First-principles data

Crystal & Symmetry & Functional & Remark & Result \\
\hline
trigonal O$_{6}$TiZr$_{2}$ & P-3m1, trigonal & rSCAN & - & cell volume V (Z = 1) 93.39 Å³ \\
MoAl12 & Im-3 & DFT (r2SCAN) & - & cell volume 428.0 Å³; number of formula units Z 2 \\
orthorhombic AsCsInSb$_{3}$ & Pnma, orthorhombic & DFT (r2SCAN) & - & volume of the conventional unit cell (Z = 4) 872.6 Å³ \\
ScInGa2N4 & C2/m & PET-OMAD-S (machine-learned potential) & - & unit cell volume (16 atoms) 170.5 Å³; volume per atom 10.65 Å³ \\
trigonal Ba$_{8}$O$_{24}$Ta$_{4}$Ti$_{3}$ & P-3m1, trigonal & DFT (r2SCAN) & - & unit cell volume (39 atoms) 535.9 Å³ \\
Sb4As2Te3 & P-3m1 & r2SCAN+D4 & - & cell volume 260.7 Å³; number of atoms in the cell 9 \\
AuMnSb & P4/nmm & hybrid DFT (HSE06) & not the ground state; doubtful & unit cell volume (6 atoms) 141.3 Å³; volume per atom 23.54 Å³ \\
trigonal Ba$_{12}$Ca$_{3}$O$_{36}$Ru$_{8}$Sr & P-3m1, trigonal & DFT (r2SCAN) & - & unit cell volume 896.4 Å³; number of atoms in the cell 60 \\
orthorhombic LaTe$_{3}$ & Cmcm, orthorhombic & DFT (LDA) & - & unit cell volume (16 atoms) 487.7 Å³ \\
EuZn2Ga2 & P4/nmm & DFT (r2SCAN) & - & volume of the conventional unit cell 191.7 Å³; number of formula units Z 2 \\
rhombohedral AlO$_{3}$V & R3c, rhombohedral & DFT (r2SCAN) & - & unit cell volume (hexagonal axes) 279.0 Å³; number of formula units Z 6 \\
trigonal S$_{2}$V & P-3m1, trigonal & rev-vdW-DF2 & - & cell volume 50.52 Å³; number of formula units Z 1; volume per atom 16.84 Å³ \\
GaY2ScN4 & Cm & DFT (r2SCAN) & - & unit-cell volume 205.0 Å³; number of formula units Z 2 \\
CoPd2RuGe8 & C2 & PET-OMat-S (machine-learned potential) & - & unit cell volume 399.1 Å³; number of formula units Z 2 \\
trigonal ordered SnS$_{1.5}$Te$_{0.5}$ & P3m1, trigonal & vdW-DF-C09 & - & unit cell volume (6 atoms) 148.3 Å³ \\
cubic B$_{6}$Y & Pm-3m, cubic & DFT (LDA) & - & unit cell volume 66.01 Å³; number of formula units Z 1 \\
LaInSe3 & Pnma & r2SCAN+rVV10 & - & volume of the conventional unit cell 1124 Å³; number of atoms in the cell 40 \\
monoclinic Ag$_{2}$CdGeSe$_{2}$Te$_{2}$ & C2, monoclinic & DFT (LDA) & - & conventional cell volume 448.5 Å³; number of atoms in the cell 16; volume per atom 28.03 Å³ \\
tetragonal Al$_{6}$TaTi & P4/mmm, tetragonal & PET-MAD-S 1.6 (machine-learned potential) & - & unit cell volume 124.9 Å³; number of atoms in the cell 8 \\
monoclinic Mo$_{2}$N$_{3}$W & C2/m, monoclinic & DFT-PBEsol & - & volume of the conventional unit cell 236.6 Å³; number of formula units Z 4 \\
orthorhombic Mo$_{4}$Pt$_{4}$Ru$_{4}$TaW$_{3}$ & Immm, orthorhombic & hybrid DFT (HSE06) & - & unit-cell volume 473.4 Å³; number of atoms in the cell 32; volume per atom 14.79 Å³ \\
orthorhombic ordered Si$_{1.5}$Ge$_{0.5}$C & Imm2, orthorhombic & DFT-PBEsol & - & cell volume 155.0 Å³; number of atoms in the cell 12 \\
orthorhombic H$_{2}$Nb$_{3}$Sn & Ama2, orthorhombic & DFT (r2SCAN) & - & cell volume 319.2 Å³; number of atoms in the cell 24 \\
tetragonal Te$_{5}$Tl$_{2}$ & I4/m, tetragonal & DFT-PBE & - & volume of the unit cell (14 atoms) 539.9 Å³; volume per atom 38.57 Å³ \\